| Formula | Symmetry | Functional | Result |
|---|---|---|---|
| cubic strontium titanate | Pm-3m, no. 221 | DFT (PBEsol) | unit cell volume (5 atoms) 59.27 Å³ |
| AlB2N3 | I-4m2, no. 119 | PET-OMat-S (machine-learned potential) | conventional cell volume (12 atoms) 88.57 Å³ |